First-principles data

Formula, Space group, System, Method, ΔH_fus at 1260 K (AIMD) [kJ/mol], First-principles MD volume change ΔV/V_cryst on going from the crystalline to the molten state at 1260 K [%], Liquid density at 1260 K from ab initio molecular dynamics [g/cm³], AIMD mean self-diffusion coefficient of the liquid at 1260 K [10⁻⁵ cm²/s], Electronic density of states at the Fermi level of the liquid at 1260 K from ab initio molecular dynamics [per eV and atom], "V_cryst (AIMD, 1260 K) [Å³/atom]"
LuNiGe3, Cmmm, "temperature: 1260, phases: both", r2SCAN, 139.5, 7.3, 7.64, 1.5, 0.47, 18.30